Calculated properties

CoGa3O6 (P21/m) by DFT (r2SCAN) → density 5.99 g/cm³, energy above competing phases 31 meV/atom, cohesive energy 4.89 eV/atom